{"formula": "magnesium heptaboride (MgB₇)", "sg": "Imma", "case": "hole-type charge carriers", "xc": "r2SCAN+SOC", "largest ratio of power factor to scattering time at room temperature [×10¹⁰ W/(m K² s)]": 18, "largest ratio of power factor to scattering time at 600 K [×10¹⁰ W/(m K² s)]": 36, "largest ratio of power factor to scattering time at 900 K [×10¹⁰ W/(m K² s)]": 50}
{"formula": "Na₂NiSnO₄ (sodium nickel tin oxide)", "sg": "P2/m", "case": "neutral Na vacancy (site 2 of 2), calculated in a cell of 32 atoms", "xc": "r2SCAN", "average nearest-neighbor outward relaxation at the defect site [Å]": 0.096, "maximum host-atom displacement [Å]": 0.127}
{"formula": "niobium(V) oxynitride (NbON)", "sg": "Fdd2", "xc": "r2SCAN", "EFG Vzz (Nb) [×10²¹ V/m²]": -7.20, "electric field gradient asymmetry η at the niobium nucleus": 0.46, "magnitude of the Nb quadrupole coupling constant [MHz]": 55.7, "highest ν_NQR(Nb) [MHz]": 9.12, "EFG Vzz (O) [×10²¹ V/m²]": -3.34, "electric field gradient asymmetry η at the oxygen nucleus": 0.67}
{"formula": "ScHfN₂ (scandium hafnium nitride)", "sg": "P4/mmm", "xc": "PBEsol", "room-temperature resistivity [μΩ cm]": 9.1}